| compound | space group | case | functional | hole mobility μ_h at 600 K along the second-highest-mobility axis (AMSET) [cm2/V·s] | polar optical phonon (POP) fraction of intrinsic hole scattering at 600 K [%] | polar optical phonon scattering rate of holes in the pure crystal at 600 K [per ps] | hole drift mobility μ computed using AMSET at a carrier density of 10¹⁹ cm⁻³ and 600 K [cm2/V·s] | σ (p = 10¹⁹ cm⁻³, 600 K, AMSET) [S/cm] | peak thermoelectric power factor (PF) for holes along the most favorable axis calculated with AMSET at 600 K [μW/(cm K²)] |
|---|---|---|---|---|---|---|---|---|---|
| AcAs | Fm-3m | temperature: 600, carriers: holes, doping: 19 | DFT (r2SCAN) | 32 | 94 | 143.1 | 31 | 86 | 26.9 |